First-principles data

[r2SCAN+U] Ti2NiCaO6 (space group C2/c, monoclinic): G-modulus = 42.6 GPa, E = 104 GPa, Poisson's ratio (μ) = 0.22, mass per unit volume = 4.01 g cm⁻³, bulk modulus (K) = 46.9 GPa, universal anisotropy index A^U = 1.8
[HSE06] La4Mg5Ca (space group P4/mmm, tetragonal), (110) surface plane, 11.1 Å film: E_vac − EF = 3.08 eV
[r2SCAN] Bi6O8Te (space group R-3): optical transition energy (median) = 4.802 eV
[MS-PBEl] NaGeSb (space group P6_3mc, hexagonal), (10-10) surface plane, 10.4 Å film: E_vac − EF = 3.64 eV
[r2SCAN with HSE06 band edges] AgTaS3 (space group Cmcm), S vacancy, site 8f at 0 0.33 0.57, in the growth that favours it most (remark: further charges may be stable): defect formation energy at the valence band maximum (q = +2) = 0.46 eV, defect formation energy at the valence band maximum (q = +1) = 0.74 eV, defect formation energy at the valence band maximum (q = 0) = 1.10 eV
[r2SCAN] Ru4MnV3 (space group R-3m, rhombohedral): G-modulus = 115 GPa, E = 298 GPa, Poisson's ratio (μ) = 0.30, mass per unit volume = 9.47 g cm⁻³, bulk modulus (K) = 251 GPa, universal anisotropy index A^U = 0.02
[r2SCAN with spin–orbit coupling] tetragonal SnK2Cl6, mobile electrons: maximum S²σ/τ at 300 K = 3.1 ×10¹⁰ W/(m K² s), maximum S²σ/τ at 600 K = 8.3 ×10¹⁰ W/(m K² s), maximum S²σ/τ at 900 K = 14 ×10¹⁰ W/(m K² s)
[r2SCAN] Ti2BC (space group P2_1/m, monoclinic), slab: large: meta-GGA (r2SCAN) adsorption energy for *F = -2.82 eV
[r2SCAN] CuCaSr (space group Immm, orthorhombic): mean Bader basin volume V_Bader of Sr = 29.0 Å³, mean Bader basin volume V_Bader of Ca = 31.1 Å³, mean Bader basin volume V_Bader of Cu = 42.8 Å³
[HSE06] RhPtF6 (space group P-1, triclinic): largest absolute integrated magnetization in any Pt atomic sphere = 0.56 μ_B
[r2SCAN+rVV10] TlCs2I3 (space group Immm, orthorhombic): electron effective mass along b = 0.20 m_e, effective electron mass in the a direction = 2.6 m_e
[r2SCAN] Al2PdHf (space group Cmcm, orthorhombic): Hf 5d PDOS at EF (states/eV/Hf atom) = 0.70, Pd 4d PDOS at EF (states/eV/Pd atom) = 0.14, Al 3p PDOS at EF (states/eV/Al atom) = 0.16
[HSE06] Ca2NF (space group Fd-3m, cubic), hydrogen interstitial: transition level ε(1+/1-) measured from the VBM = 1.41 eV, transition level ε(1+/1-) measured down from the CBM = 1.58 eV
[r2SCAN] Au4AgPt4 (space group I4/mmm, tetragonal): (ρλ)_max (worst transport axis) = 10.9 ×10⁻¹⁶ Ω m²
[r2SCAN] Al2Au2Ag (space group P4/mbm, tetragonal): DOS at the Fermi level = 0.28 per eV per atom
[r2SCAN] HfRhIrSn (space group I-4m2): η of the EFG at Hf = 0.00, rhodium electric field gradient (Vzz) = -5.33 ×10²¹ V/m², η of the EFG at Rh = 0.00
[r2SCAN+rVV10] SrLa3Te4 (space group R-3m): total magnetic moment per atom = 0.00 μ_B/atom
[r2SCAN] PrRbHP3O10 (space group P-1, triclinic): G-modulus = 23.1 GPa, E = 57.7 GPa, Poisson's ratio (μ) = 0.25, mass per unit volume = 3.57 g cm⁻³, bulk modulus (K) = 33.7 GPa, universal anisotropy index A^U = 1.2
[r2SCAN] Pd6LuNaO8 (space group Pm-3, cubic): wavelength of the reflectance dip = 550 nm, reflectivity at the dip = 30 %
[HISS] SnCaSrO4 (space group Pmc2_1, orthorhombic) (remark: doubtful): hole eff. mass (directional harmonic avg.) = 2.572 m_e
[r2SCAN] PtCoSi4 (space group P4/mmm, tetragonal): wavelength of the reflectance dip = 560 nm, reflectivity at the dip = 32 %
[r2SCAN+rVV10] PdNa2F5 (space group C2/c, monoclinic): maximum local magnetic moment = 0.57 μ_B, saturation magnetic polarisation Js = 0.00 T, E(lowest non-FM order) − E(FM) = -52 meV per magnetic atom
[r2SCAN] Y2BaO4 (space group Pnma, orthorhombic): high-frequency dielectric constant ε∞ = 4.01, lattice contribution to the static dielectric constant = 13.9, index of refraction (n) = 2.00, birefringence = 0.029, sub-bandgap reflectance = 0.111, electronic polarizability = 13.0 Å³ per formula unit
[r2SCAN] Zr2SbP (space group P6_3/mmc, hexagonal): R at λ = 450 nm = 44 %, R at λ = 550 nm = 46 %, R at λ = 633 nm = 45 %, R at λ = 650 nm = 45 %
[r2SCAN+rVV10] AgIrBa2N (space group P4/mmm, tetragonal): imaginary part of the interband dielectric function at 3 eV = 8.2, imaginary part of the interband dielectric function at 5 eV = 4.3
[r2SCAN] CrCaGe3 (space group P6_3/mmc, hexagonal): (ρλ)_max (worst transport axis) = 418 ×10⁻¹⁶ Ω m²
[r2SCAN+rVV10] C6H7BrN2O3Pb (space group P2_1/c, monoclinic): mean Bader basin volume V_Bader of Pb = 23.7 Å³, mean Bader basin volume V_Bader of C = 8.5 Å³, mean Bader basin volume V_Bader of O = 18.1 Å³, mean Bader basin volume V_Bader of N = 14.2 Å³, mean Bader basin volume V_Bader of H = 5.1 Å³, mean Bader basin volume V_Bader of Br = 39.0 Å³
[r2SCAN+U] MnRbIO6 (space group P312, trigonal): mass per unit volume = 4.28 g cm⁻³, decomposition energy ΔEd (compound minus competing phases) = -31 meV per atom
[HSE06] B0.75Al0.25N (space group P6_3/mmc, hexagonal), random-alloy phase (remark: The cell didn't keep the structure that is given, since its atoms moved up to 1.1 Å from their sites, so its values are those of a distorted form): theoretical Eg = 3.92 eV
[r2SCAN] Cu3Pt (space group Pm-3m, cubic): per-axis rms displacement of Pt atoms from equilibrium at 0 K = 0.030 angstrom, per-axis rms displacement of Cu atoms from equilibrium at 0 K = 0.042 angstrom
[PBEsol+SOC] Al3ZnCo2 (space group P4/mmm, tetragonal), (101) surface plane, 5.5 Å film: density of electronic states g(E) within roughly 0.2 eV on either side of the Fermi level = 0.701 states/eV per atom, highest spin magnetic moment among all atomic sites = 0.607 μ_B, magnitude of the largest atomic orbital magnetic moment = 0.055 μ_B
[HSE06] SnAlSr2S5 (space group Cmc2_1, orthorhombic): theoretical band gap in the presence of spin-orbit coupling = 0.00 eV